First-principles data

We ran r2SCAN on Cu₃Ir₂Hf₄ (P3̄m1) and found that its interband contribution to ε_2 at 3 eV is 10 and its interband contribution to ε_2 at 5 eV is 12.

When ZnNa₂Cl₄ (Pnma) is calculated with r2SCAN, the vibrational free energy at 50 K is 28 meV/atom, the vibrational free energy at 100 K is 23 meV/atom, the vibrational free energy at 200 K is 0.0 meV/atom, the vibrational free energy at 298 K is -33 meV/atom, the vibrational free energy at 600 K is -178 meV/atom and the vibrational free energy at 1000 K is -430 meV/atom.

When Al₂CuAsSe₂ (I4̄m2) is calculated with r²SCAN+rVV10, the density is 4.45 g/cm^3, the decomposition energy (negative if stable) is 13 meV/atom and the E_coh per atom is 4.03 eV per atom.

We ran DD-RSH-CAM on a vacant oxygen site (Va(O)) in brownmillerite Al₂Ca₂O₅ (direct coordinates 0.01 0.75 0.24, Wyckoff symbol 8c) (remark: further charges may be stable) and found that its luminescence band width at room temperature for capture of a hole by the defect with charge +1 is 0.83 eV.

When struvite-type TlMgPO₄·6H₂O is calculated with r²SCAN+rVV10, the convex hull distance ΔE_hull is 0.0 meV/atom, the E_coh per atom is 4.04 eV per atom, the density is 3.12 g/cm^3 and the formation energy per atom including spin-orbit coupling is -1.459 eV per atom.

When a (010)-oriented In₂PdLa surface (Cmcm) (La termination above 2 In) is calculated with r2SCAN, the vacuum work function is 3.02 eV.

We ran HSE06 on a silicon atom occupying an aluminum lattice site (Si(Al)) in SnAlSbO₆ (P3̄1c) (remark: further charges may be stable) and found that its (+/0) donor level above the valence band is 3.53 eV and its (+/0) donor level below the conduction band is 0.03 eV.

When GaAlTe3 (Cc) is calculated with r²SCAN and r²SCAN+rVV10, the highest polar LO phonon frequency is 363 cm-1.

When CdPbAg₂F₆ (P2₁/c) is calculated with r2SCAN, the convex hull distance ΔE_hull is 47 meV/atom, the E_coh per atom is 3.42 eV per atom, the density is 6.77 g/cm^3 and the formation energy per atom including spin-orbit coupling is -1.892 eV per atom.

When PdGeS (Pca2₁) is calculated with HSE06 + SOC, the intrinsic S_aa(300 K) is -332 μV/K, the intrinsic S_aa(600 K) is -207 μV/K, the intrinsic S_aa(900 K) is -159 μV/K, the Seebeck tensor component S_bb at room temperature without doping is -116 μV/K, the Seebeck tensor component S_bb at 600 K without doping is -57 μV/K and the Seebeck tensor component S_bb at 900 K without doping is -31 μV/K.

When GaAu₂Mg₇ (P3m1) is calculated with r2SCAN, the N_5d(E_F) of Au in states/(eV·Au atom) is 0.030, the N_4s(E_F) of Ga in states/(eV·Ga atom) is 0.035 and the N_4p(E_F) of Ga in states/(eV·Ga atom) is 0.60.

When NiCe₂BaS₅ (I4/mcm) is calculated with r2SCAN, the net spin moment is 0.00 μ_B/atom.

We ran r2SCAN on IrZn₂AgO₄ (P3̄m1) and found that its density is 8.17 g/cm^3, its decomposition energy (negative if stable) is 122 meV/atom and its E_coh per atom is 4.09 eV per atom.

When ZnPtLaCa (Amm2) is calculated with r2SCAN, the average volume per atom is 25.3 Å3/atom.

When a tin atom occupying an arsenic lattice site (Sn(As)) (site 2 of 3) in Pt₄SrAs₆ (C2/c) (sublattice concentration 1/24) is calculated with PBEsol, the substitution energy is 1.00 eV.

We ran r2SCAN on In₅TaTi₆ (Cmmm) and found that its average Bader volume of Ti is 13.5 Å^3, its average Bader volume of Ta is 23.7 Å^3 and its average Bader volume of In is 24.6 Å^3.